First-principles data

## V2Mn (Cmcm)
r2SCAN meta-GGA results
reflectance (450 nm): 55 %
reflectance (550 nm): 57 %
reflectance (633 nm): 60 %
reflectance (650 nm): 60 %

## Pd₂Ca₅Sb (No. 140)
r2SCAN meta-GGA results
reflectance (450 nm): 37 %
reflectance (550 nm): 37 %
reflectance (633 nm): 42 %
reflectance (650 nm): 41 %

## Ir₅MgSc₂B₂ (No. 127)
r2SCAN meta-GGA results
reflectance (450 nm): 49 %
reflectance (550 nm): 52 %
reflectance (633 nm): 52 %
reflectance (650 nm): 52 %

## MgIn5S8 (F-43m)
r2SCAN meta-GGA results
reflectance (450 nm): 21 %
reflectance (550 nm): 17 %
reflectance (633 nm): 14 %
reflectance (650 nm): 13 %

## RuTaP (No. 62)
r2SCAN meta-GGA results
reflectance (450 nm): 55 %
reflectance (550 nm): 55 %
reflectance (633 nm): 57 %
reflectance (650 nm): 58 %

## PdZr₂Sc (No. 139)
r2SCAN meta-GGA results
reflectance (450 nm): 53 %
reflectance (550 nm): 58 %
reflectance (633 nm): 63 %
reflectance (650 nm): 64 %

## Sr4Ti3TaO12 (Im-3m)
r2SCAN+U results
reflectance (450 nm): 13 %
reflectance (550 nm): 11 %
reflectance (633 nm): 9 %
reflectance (650 nm): 9 %

## Mn₂ThSi₂ (No. 139)
r2SCAN meta-GGA results
reflectance (450 nm): 48 %
reflectance (550 nm): 50 %
reflectance (633 nm): 55 %
reflectance (650 nm): 55 %

## Pd₅SiSb (No. 123)
r2SCAN meta-GGA results
reflectance (450 nm): 52 %
reflectance (550 nm): 52 %
reflectance (633 nm): 59 %
reflectance (650 nm): 60 %

## AlGa₂Mg (No. 62)
r2SCAN meta-GGA results
reflectance (450 nm): 81 %
reflectance (550 nm): 78 %
reflectance (633 nm): 76 %
reflectance (650 nm): 76 %

## Ni₂Ca₃Ge₇ (No. 65)
r2SCAN meta-GGA results
reflectance (450 nm): 48 %
reflectance (550 nm): 52 %
reflectance (633 nm): 60 %
reflectance (650 nm): 61 %

## Au3InAl (P21/m)
r2SCAN meta-GGA results
reflectance (450 nm): 75 %
reflectance (550 nm): 76 %
reflectance (633 nm): 77 %
reflectance (650 nm): 78 %